Calculated properties

Sc4TaN5 (space group I4/m) / r2SCAN / formation enthalpy -2.04 eV per atom
Y₂Ni₅Ga₄ (space group Fmmm) / r2SCAN / formation enthalpy -0.52 eV per atom
CsGaS₂-mC16 / r2SCAN+D3(BJ) (remark: doubtful: it includes the strain energy of another functional's geometry) / formation enthalpy -1.31 eV per atom
Pt₆Cu₂Zn (space group Fmmm) / PBEsol / formation enthalpy -0.20 eV per atom
Co₄Ni₇Pt (space group P-1) / r2SCAN / formation enthalpy -0.02 eV per atom
LaGaSnGe (space group Pmmm) / r2SCAN / formation enthalpy -0.50 eV per atom
Fe₅Pt₄Co (space group P4/mmm) / r2SCAN / formation enthalpy -0.30 eV per atom
V₅Ga (space group Cmmm) / r2SCAN / formation enthalpy -0.15 eV per atom